[PET-OMat-S (machine-learned potential)] TiF2 (Fm-3m): cell volume = 140.0 Å³, number of atoms in the cell = 12
[PBEsol] SnCu3 (P6_3/mmc, No. 194): cell volume (Z = 2) = 111.1 Å³